MN15-L gives Cs2NaCrI6 in P-3m1 (remark: other calculations of this phase find no net moment) a magnetic moment of 3.0 μB/formula unit. r²SCAN+U predicts that BaCu2O2 in I41/amd has a magnetic moment of 0.00 μB per formula unit. r²SCAN+U gives LiAgPuCl6 in P-31c a magnetic moment of 4.00 μB/formula unit. r²SCAN+SOC predicts that Ni3Ag in Pm-3m (remark: another spin order may be lower) has a net moment of 1.71 μB/formula unit.